V<sub>7</sub>Cu [I4/mmm, no. 139]
functional: MACE-MPA-0 (machine-learned potential)
unit-cell volume: 209.6 Å³
number of atoms in the cell: 16
volume per atom: 13.10 Å³

TaNbB [Cmcm]
functional: r²SCAN
volume of the unit cell (Z = 4): 164.0 Å³
volume per atom: 13.67 Å³

zirconium silicate [P2<sub>1</sub>2<sub>1</sub>2, no. 18]
functional: GGA-PBEsol
conventional cell volume (12 atoms): 120.2 Å³

CaCd<sub>3</sub>Sb<sub>4</sub>O<sub>14</sub> [R-3m, no. 166]
functional: r2SCAN+rVV10
volume of the conventional unit cell (hexagonal axes, 66 atoms): 816.4 Å³

Hf<sub>2</sub>ZrNi<sub>4</sub>Si<sub>4</sub> [Immm, no. 71]
functional: GGA-PBEsol
unit cell volume (22 atoms): 302.9 Å³

TiPdAu [I4mm, no. 107]
functional: DFT-LDA
unit-cell volume (Z = 2): 91.34 Å³

MoAl [Cmmm, no. 65]
functional: GGA-PBE
cell volume (4 atoms): 61.34 Å³
volume per atom: 15.34 Å³

LaTiNO2 [I212121]
functional: r2SCAN+D3(BJ)
cell volume (20 atoms): 243.3 Å³

ZrTa3Si8 [Cm]
functional: SevenNet-l3i5 (machine-learned potential)
unit cell volume (Z = 2): 371.0 Å³

wurtzite lithium bromide
functional: HSE06+D3
volume of the unit cell (Z = 2): 93.48 Å³

CuAg [P-6m2, no. 187]
functional: GGA-PBEsol
conventional cell volume (Z = 1): 28.44 Å³

ordered Sn<sub>0.5</sub>Ge<sub>0.25</sub>Si<sub>0.25</sub>O<sub>2</sub> [I-4, no. 82]
functional: MACE-MPA-0 (machine-learned potential)
volume of the conventional unit cell: 249.8 Å³
number of atoms in the cell: 24